Simulation summary

r2SCAN+D4+SOC run on AuCu2PSe4 [I-42m] finished: unit cell volume = 340.3 Å³, number of atoms in the cell = 16
PBE+D3(BJ) run on Li2SO [P6_3mc] finished: unit cell volume (Z = 2) = 95.28 Å³
r2SCAN run on BaVO3F [Pnma] finished: unit-cell volume (Z = 4) = 340.3 Å³, volume per atom = 14.18 Å³
GFN1-xTB (tight binding) run on Ga3AlNAs3 [Amm2] finished: unit cell volume = 328.4 Å³, number of formula units Z = 2
PBE+U run on HgCr4O7 [C2/c] finished: unit-cell volume (Z = 4) = 697.4 Å³
GFN1-xTB (tight binding) run on InGaP2 [P3m1] finished: unit cell volume = 193.2 Å³, number of formula units Z = 2
PBEsol run on ZrTiPd [Cmcm] finished: volume of the unit cell = 210.7 Å³, number of atoms in the cell = 12
r2SCAN run on Bi2In3O5F5 [P-1] finished: cell volume V (30 atoms) = 414.0 Å³, volume per atom = 13.80 Å³
r2SCAN+rVV10 run on YMn2O5(OH) [P21] finished: cell volume = 202.6 Å³, number of atoms in the cell = 20, volume per atom = 10.13 Å³
PBE run on CaSnO2 [R3m] finished: unit cell volume (hexagonal axes, Z = 3) = 210.4 Å³, volume per atom = 17.54 Å³
mBEEF run on Cu2Al2STe3 [C2] finished: conventional cell volume = 395.9 Å³, number of formula units Z = 2
r2SCAN+U run on FeNbI6 [P-1] finished: volume of the unit cell (8 atoms) = 281.0 Å³